Calculated properties

r²SCAN run on antiperovskite Mn₃AgN (space group Pm3̄m), (110) facet, 2 Mn termination above MnAgN finished: workfunction = 3.96 eV
r²SCAN run on ordered Hf₀.₅Zr₁.₅Ga (space group Fmm2), (001) facet, Zr termination above 2 Ga finished: workfunction = 3.27 eV
r²SCAN+rVV10 run on Y3GaO (space group Pnma), (100) surface finished: workfunction = 2.75 eV
LDA run on ZrTi₃C₂S₂ (space group P3m1), (112̄0) facet, 4.8 Å film finished: workfunction = 3.97 eV
r²SCAN run on Ti₃C₂O (space group C2/m), (001) facet, a half-occupied layer of CO₂ termination above 3 Ti finished: workfunction = 4.84 eV
r²SCAN run on Fe2VSi (space group Fm-3m), (111) surface, ending in V over Fe finished: workfunction = 3.54 eV
r²SCAN run on LaAuIn (space group P-62m), (0001) surface, ending in Au2In3 over La3Au finished: workfunction = 4.34 eV
r²SCAN run on Ni3Pt5 (space group P4/mmm), (100) surface, ending in NiPt3 over Ni2Pt2 finished: workfunction = 4.77 eV
r²SCAN run on gold (space group R3̄m), (0001) facet, 21.4 Å film (remark: doubtful) finished: workfunction = 5.19 eV; vs observed: Au (Fm-3m): work function = 5.1 eV (photoelectric)
r²SCAN run on CaZnGe (space group P6̄m2), (101̄0) facet, 3 Ca termination above ZnGe₂ finished: workfunction = 2.54 eV
r²SCAN run on Ca₃MgPd₃ (space group Cmcm), (010) facet, 2 Ca termination above Pd and 2 Pd finished: workfunction = 2.51 eV
r²SCAN run on Pb4LaTe5 (space group I4/mmm), (001) surface finished: workfunction = 3.19 eV
r²SCAN+SOC run on Pt₈PdAl₂ (space group C2/m), (001) facet, 11.9 Å film finished: workfunction = 4.94 eV
PBEsol run on Ru₃Rh₂CoAl₆ (space group Immm), (001) facet, 6.3 Å film finished: workfunction = 4.82 eV
r²SCAN run on Ba4Ir3O10 (space group Cmce), (021) surface, ending in BaO over Ir finished: workfunction = 3.13 eV
r²SCAN run on full-Heusler MgPd₂Sb, (111) facet finished: workfunction = 4.75 eV
r²SCAN run on Ta₄Fe₄Si₇ (space group I4/mmm), (100) facet finished: workfunction = 4.93 eV
HSE06 run on Zr₂CrN₃ (space group Immm), (010) facet, 4.5 Å film (remark: doubtful) finished: workfunction = 2.45 eV
r²SCAN run on Zr₄Si₇ (space group P4̄m2), (115) facet finished: workfunction = 4.24 eV
r²SCAN+rVV10 run on orthorhombic platinum monogermanide, (210) facet finished: workfunction = 5.06 eV
HSE03+SOC run on BaCa₂Sn (space group Cmcm), (001) facet, 4.5 Å film finished: workfunction = 2.38 eV
r²SCAN run on Dy₂Co₇B₃ (space group P6/mmm), (101̄1) facet, B (out of CoB) termination above 3 Co finished: workfunction = 3.98 eV
r²SCAN+rVV10 run on AgCoTe4 (space group P21/c), (101) surface finished: workfunction = 4.90 eV
optB86b-vdW run on MgGa2 (space group P63/mmc), (0001) surface, 3.4 Å film finished: workfunction = 4.30 eV